DFT results

- Bi2TlTe4 in R-3m: r²SCAN+rVV10 unit-cell volume (hexagonal axes) 712.3 Å³, number of formula units Z 3, volume per atom 33.92 Å³
- Zn3V in P63/mmc: DFT-PBEsol unit-cell volume (Z = 2) 107.7 Å³, volume per atom 13.46 Å³
- VWTaC3 in R3: hybrid DFT (HSE06) unit-cell volume (hexagonal axes, Z = 3) 185.0 Å³, volume per atom 10.28 Å³
- GeSe in P3m1: rVV10 (remark: doubtful: it relaxed to a cell whose proportions differ from the given one's by over 8%) unit-cell volume 54.18 Å³, number of atoms in the cell 2, volume per atom 27.09 Å³
- ZnCu2Au in I-4m2: MACE-MPA-0 (machine-learned potential) unit-cell volume (8 atoms) 112.4 Å³
- PbAg4 in C2/m: DFT-PBEsol (remark: doubtful: the cells may differ in a second way, such as a distortion that only some of them made, so their differences needn't come from the stated change) unit-cell volume (Z = 2) 188.7 Å³, volume per atom 18.87 Å³
- GaInNAs in P3m1: DFT-PBE unit-cell volume 78.98 Å³, number of atoms in the cell 4
- Ni8Rb9O17 in Cm: r²SCAN+U unit-cell volume (Z = 4) 2731 Å³, volume per atom 20.08 Å³